Calculated properties

Zr6RuO [P-1] was studied in DFT (r2SCAN), where its energy above hull (E_hull) equals 56 meV atom⁻¹, its cohesion energy equals 6.30 eV atom⁻¹, its DOS(E_F) equals 0.47 per eV per atom, its unrenormalised electronic heat capacity coefficient equals 8.88 mJ/(mol K²) and its mass per unit volume equals 7.19 g cm⁻³.
Experiment gives CrAs (B31 (MnP type), Pnma) a density of 6.81 g/cm³. Experiment gives CrAs (MnP type, Pnma) a Sommerfeld coefficient of 9.1 mJ/(mol K²) (polycrystal, specific heat). CrAs [P6₃/mmc] was studied in DFT (r2SCAN), where its energy above hull (E_hull) equals 0.0 meV atom⁻¹, its cohesion energy equals 3.58 eV atom⁻¹, its DOS(E_F) equals 0.32 per eV per atom, its unrenormalised electronic heat capacity coefficient equals 1.48 mJ/(mol K²) and its mass per unit volume equals 6.31 g cm⁻³.
ZrTiSe₄ [P2/m] was studied in r²SCAN+rVV10, where its energy above hull (E_hull) equals 20 meV atom⁻¹, its cohesion energy equals 5.03 eV atom⁻¹, its DOS(E_F) equals 0.03 per eV per atom, its unrenormalised electronic heat capacity coefficient equals 0.36 mJ/(mol K²) and its mass per unit volume equals 5.28 g cm⁻³.
Within DFT (r2SCAN), Sr₁₀MgRu₄O₂₀ [I4/m] is found to have a C_V at 50 K of 133 J/(mol K), a C_V at 100 K of 354 J/(mol K), a C_V at 200 K of 606 J/(mol K), a C_V at 298 K of 718 J/(mol K), a C_V at 600 K of 826 J/(mol K) and a C_V at 1000 K of 854 J/(mol K).
Ti₃SiO [Pm3̄m] was studied in PBEsol+DMFT, where its γ equals 22.340 mJ/(mol K²).
Within PET-MAD, harmonic, on a structure that the potential relaxed and DFT didn't, AgAuRu₂Se₅ [Pca2₁] is found to have an upper-to-lower edge frequency ratio of the lowest phonon band gap (machine-learning potential, 1 if no gap) of 1, a ZPE (MLIP) of 29.4 meV atom⁻¹ and a S_vib (298 K, MLIP) of 324.0 J/(mol K).
Within DFT (r2SCAN), Y10FeCd3 [P63/mmc] is found to have an energy above hull (E_hull) of 15 meV atom⁻¹, a cohesion energy of 3.67 eV atom⁻¹, a DOS(E_F) of 0.79 per eV per atom, an unrenormalised electronic heat capacity coefficient of 26.2 mJ/(mol K²) and a mass per unit volume of 5.39 g cm⁻³.
Within r²SCAN+U, NiGeF₆ [R3̄] is found to have an entropy of lattice vibrations at 50 K of 8.8 J/(mol K), an entropy of lattice vibrations at 100 K of 38.4 J/(mol K), an entropy of lattice vibrations at 200 K of 106.4 J/(mol K), an entropy of lattice vibrations at 298 K of 164.0 J/(mol K), an entropy of lattice vibrations at 600 K of 286.4 J/(mol K) and an entropy of lattice vibrations at 1000 K of 384.0 J/(mol K).
Within r²SCAN+rVV10, Y₃In₃TiS₈ [R3̄m] is found to have an energy above hull (E_hull) of 99 meV atom⁻¹, a cohesion energy of 4.95 eV atom⁻¹, a DOS(E_F) of 0.02 per eV per atom, an unrenormalised electronic heat capacity coefficient of 0.8 mJ/(mol K²) and a mass per unit volume of 4.04 g cm⁻³.
Within DFT (r2SCAN), SrCaN₄ [C2] is found to have an energy above hull (E_hull) of 27 meV atom⁻¹, a cohesion energy of 4.46 eV atom⁻¹, a DOS(E_F) of 0.26 per eV per atom, an unrenormalised electronic heat capacity coefficient of 3.66 mJ/(mol K²) and a mass per unit volume of 3.59 g cm⁻³.
Within DFT (r2SCAN), Ag3PdF6 [P21/c] is found to have an entropy of lattice vibrations at 50 K of 59 J/(mol K), an entropy of lattice vibrations at 100 K of 139 J/(mol K), an entropy of lattice vibrations at 200 K of 265 J/(mol K), an entropy of lattice vibrations at 298 K of 352 J/(mol K), an entropy of lattice vibrations at 600 K of 518 J/(mol K) and an entropy of lattice vibrations at 1000 K of 643 J/(mol K).
Within PET-OMAD-S (machine-learned potential), rock-salt YSe [Fm-3m] is found to have a directionally averaged linear coefficient of thermal expansion (CTE) at 300 K of 9.689 ppm/K, a heat-capacity-weighted average of the mode Grüneisen parameters at 300 K of 1.300, a C_p at 300 K of 48.26 J/(mol K) and an entropy S at T = 298.15 K of 72.72 J/(mol K).
Mg₂InGa₉ [P4/mmm] was studied in DFT (r2SCAN), where its energy above hull (E_hull) equals 104 meV atom⁻¹, its cohesion energy equals 2.59 eV atom⁻¹, its DOS(E_F) equals 0.34 per eV per atom, its unrenormalised electronic heat capacity coefficient equals 9.6 mJ/(mol K²) and its mass per unit volume equals 5.88 g cm⁻³.
Within DFT (r2SCAN), Sr₂Ni₃CuSb₄ [P4̄m2] is found to have an energy above hull (E_hull) of 25 meV atom⁻¹, a cohesion energy of 3.73 eV atom⁻¹, a DOS(E_F) of 0.46 per eV per atom, an unrenormalised electronic heat capacity coefficient of 10.9 mJ/(mol K²), a mass per unit volume of 7.13 g cm⁻³ and a DFT+SOC formation energy of -0.561 eV atom⁻¹.
VIr3 [Pmmn] was studied in PBEsol+DMFT, where its γ equals 6.136 mJ/(mol K²).
Within DFT (r2SCAN), Cu₂Nb₈O₂₁ [C2/m] is found to have an entropy of lattice vibrations at 50 K of 34 J/(mol K), an entropy of lattice vibrations at 100 K of 133 J/(mol K), an entropy of lattice vibrations at 200 K of 363 J/(mol K), an entropy of lattice vibrations at 298 K of 570 J/(mol K), an entropy of lattice vibrations at 600 K of 1026 J/(mol K) and an entropy of lattice vibrations at 1000 K of 1401 J/(mol K).
ZrTiSi [Fmmm] was studied in PBEsol+DMFT, where its γ equals 5.595 mJ/(mol K²).
Pt₈Zn [I4/mmm] was studied in DFT (r2SCAN), where its energy above hull (E_hull) equals 10 meV atom⁻¹, its cohesion energy equals 5.39 eV atom⁻¹, its DOS(E_F) equals 0.86 per eV per atom, its unrenormalised electronic heat capacity coefficient equals 18.36 mJ/(mol K²), its mass per unit volume equals 19.93 g cm⁻³ and its DFT+SOC formation energy equals -0.169 eV atom⁻¹.
IrAl₃ [P6₃/mmc] was studied in DFT (r2SCAN), where its C_V at 50 K equals 17.6 J/(mol K), its C_V at 100 K equals 44.8 J/(mol K), its C_V at 200 K equals 75.6 J/(mol K), its C_V at 298 K equals 87.2 J/(mol K), its C_V at 600 K equals 96.4 J/(mol K) and its C_V at 1000 K equals 98.4 J/(mol K).
Within DFT (r2SCAN), Sc5Pd4Al [P4/mmm] is found to have an energy above hull (E_hull) of 11 meV atom⁻¹, a cohesion energy of 4.84 eV atom⁻¹, a DOS(E_F) of 0.61 per eV per atom, an unrenormalised electronic heat capacity coefficient of 14.4 mJ/(mol K²) and a mass per unit volume of 6.18 g cm⁻³.
Within DFT (r2SCAN), BaPdCu₂Ga₄ [R3̄m] is found to have an energy above hull (E_hull) of 95 meV atom⁻¹, a cohesion energy of 3.51 eV atom⁻¹, a DOS(E_F) of 0.35 per eV per atom, an unrenormalised electronic heat capacity coefficient of 6.56 mJ/(mol K²) and a mass per unit volume of 7.12 g cm⁻³.
Experimentally, MnB (Pnma) has a heat capacity of 35.8 J/(mol K) (orthorhombic, 298.15 K). FeB-type MnB [Pnma] was studied in DFT (r2SCAN), where its C_V at 50 K equals 1.2 J/(mol K), its C_V at 100 K equals 9.2 J/(mol K), its C_V at 200 K equals 25.0 J/(mol K), its C_V at 298 K equals 34.6 J/(mol K), its C_V at 600 K equals 45.0 J/(mol K) and its C_V at 1000 K equals 48.0 J/(mol K).
CmNiPb [Pnma] was studied in DFT (r2SCAN), where its energy above hull (E_hull) equals 30 meV atom⁻¹, its cohesion energy equals 4.13 eV atom⁻¹, its DOS(E_F) equals 0.61 per eV per atom, its unrenormalised electronic heat capacity coefficient equals 1.73 ×10⁻⁴ k_B/K per atom, its mass per unit volume equals 12.98 g cm⁻³ and its total moment μ_tot equals 0.00 μB per formula unit.
NbRuRhCu [Pmmm] was studied in DFT (r2SCAN), where its energy above hull (E_hull) equals 57 meV atom⁻¹, its cohesion energy equals 5.78 eV atom⁻¹, its DOS(E_F) equals 0.65 per eV per atom, its unrenormalised electronic heat capacity coefficient equals 6.12 mJ/(mol K²) and its mass per unit volume equals 10.67 g cm⁻³.
Within DFT (PBEsol), In₂NAs [P4̄m2] is found to have a lowest zone-center optical phonon frequency (negative if imaginary) of 35.06 1/cm, a directionally averaged linear coefficient of thermal expansion (CTE) at 300 K of 4.580 ppm/K, a heat-capacity-weighted average of the mode Grüneisen parameters at 300 K of 0.643, a C_p at 300 K of 89.24 J/(mol K) and an entropy S at T = 298.15 K of 128.56 J/(mol K).
Within DFT (r2SCAN), LaZnAsN [P6₃mc] is found to have an energy above hull (E_hull) of 88 meV atom⁻¹, a cohesion energy of 4.13 eV atom⁻¹, a DOS(E_F) of 0.85 per eV per atom, an unrenormalised electronic heat capacity coefficient of 8.00 mJ/(mol K²) and a mass per unit volume of 5.95 g cm⁻³.
Within DFT (r2SCAN), Pd6Au3In [P21/m] is found to have an energy above hull (E_hull) of 24 meV atom⁻¹, a cohesion energy of 3.97 eV atom⁻¹, a DOS(E_F) of 0.50 per eV per atom, an unrenormalised electronic heat capacity coefficient of 11.9 mJ/(mol K²), a mass per unit volume of 13.83 g cm⁻³ and a DFT+SOC formation energy of -0.248 eV atom⁻¹.
Ta₂P [Pnnm] was studied in DFT (r2SCAN), where its energy above hull (E_hull) equals 0.0 meV atom⁻¹, its cohesion energy equals 7.25 eV atom⁻¹, its DOS(E_F) equals 0.39 per eV per atom, its unrenormalised electronic heat capacity coefficient equals 2.73 mJ/(mol K²), its mass per unit volume equals 13.76 g cm⁻³ and its DFT+SOC formation energy equals -0.823 eV atom⁻¹.
Within PBEsol+DMFT at 600 K with a fixed double counting, ZrTi3C2 [P-3m1] is found to have a DMFT magnetic-ion character of the band-edge states (lesser of the two edge values, 0 if there is no gap or a broad band defines it) of 0.00 % and an electronic heat capacity coefficient by DMFT of 10.50 mJ/(mol K²).
PdSb₂ [Pnnm] (+1.2% uniaxial deformation along [010]) was studied in PBEsol+DMFT, where its γ equals 3.279 mJ/(mol K²).
Mg₂Ni₃Ge₂ [Pmma] was studied in DFT (r2SCAN), where its energy above hull (E_hull) equals 36 meV atom⁻¹, its cohesion energy equals 3.92 eV atom⁻¹, its DOS(E_F) equals 0.41 per eV per atom, its unrenormalised electronic heat capacity coefficient equals 6.72 mJ/(mol K²) and its mass per unit volume equals 5.93 g cm⁻³.
Y₅Sc₅Sn₆ [Amm2] was studied in DFT (r2SCAN), where its energy above hull (E_hull) equals 4 meV atom⁻¹, its cohesion energy equals 4.59 eV atom⁻¹, its DOS(E_F) equals 0.51 per eV per atom, its unrenormalised electronic heat capacity coefficient equals 19.2 mJ/(mol K²), its mass per unit volume equals 5.55 g cm⁻³ and its DFT+SOC formation energy equals -0.820 eV atom⁻¹.